DFT results

At the r²SCAN+rVV10 level, CaMgBr4 (R-3m) shows a M_tot per f.u. of 0.00 μB. According to r2SCAN meta-GGA, Hf2Al3C4 (R-3m) has a magnetic moment of 0.00 μB per formula unit. At the HSE06 hybrid DFT level, TbHO2 (P21/m) (remark: other calculations of this phase find no net moment) shows a magnetic moment per formula unit of 6.0 μB. At the r2SCAN meta-GGA level, KCdAs (P4/nmm) shows a total magnetic moment of 0.00 μB per formula unit. At the DFT-LDA level, RbIrF6 (R-3m) (remark: other calculations of this phase find no net moment) shows a total magnetic moment of 1.97 μB/formula unit. According to DFT (PBE), RhAsO (Pmn21) has a total magnetic moment of 0.00 μB/formula unit. At the DFT (PBE) level, MnAs2FeO6 (R3m) (remark: another spin order may be lower) shows a magnetic moment per formula unit of 1.0 μB. At the HSE06 hybrid DFT level, Sr2RuAlO6 (Fm-3m) (remark: not the ground state) shows a net magnetic moment of 3.0 μB per formula unit.